| crystal | symmetry | functional | optical reflectivity R at 450 nm [%] | optical reflectivity R at 550 nm [%] | optical reflectivity R at 633 nm [%] | optical reflectivity R at 650 nm [%] |
|---|---|---|---|---|---|---|
| Ni2RuPtAl4 | R-3m | r²SCAN | 39 | 49 | 59 | 61 |
| CaTi3Bi4 | Fmmm | r²SCAN | 45 | 48 | 55 | 56 |
| PdAg5Zn6 | Immm | r²SCAN | 43 | 86 | 94 | 94 |
| Al2LaSr2O7 | I4/mmm | r²SCAN | 6 | 5 | 3 | 4 |
| Zr4BN | Imma | r²SCAN | 39 | 47 | 56 | 56 |
| PdLa2Si3 | Imm2 | r²SCAN | 45 | 49 | 48 | 48 |
| PtMgSr | P-62m | r²SCAN | 43 | 65 | 64 | 64 |
| YCuSi2 | P21/m | r²SCAN | 53 | 57 | 57 | 57 |
| La8SiBi3Te4 | R-3m | r²SCAN+rVV10 | 34 | 33 | 31 | 31 |
| Mg3Pt | P63/mmc | r²SCAN | 59 | 58 | 58 | 60 |
| Pd6GeSi2 | P-62m | r²SCAN | 56 | 55 | 52 | 52 |
| AlPd4Y2Ge3 | P-4m2 | r²SCAN | 40 | 50 | 56 | 56 |
| CuPtNi4 | Cmmm | r²SCAN | 61 | 68 | 72 | 72 |
| Au4AgMg | C2/m | r²SCAN | 47 | 78 | 83 | 84 |